First-principles data

When HfN (cubic, Fm-3m) is measured, the formation enthalpy is -88.24 kcal/mol. With PBEsol, we obtain for the hafnium nitride HfN (space group P6<sub>3</sub>/mmc, hexagonal) a formation enthalpy of -1.9 eV/atom.

Calculations on Rb<sub>2</sub>Al<sub>2</sub>AsP (space group P2/m, monoclinic) (superlattice with a 1 + 1 repeat) with HSE06 yield a formation enthalpy of -0.5 eV/atom.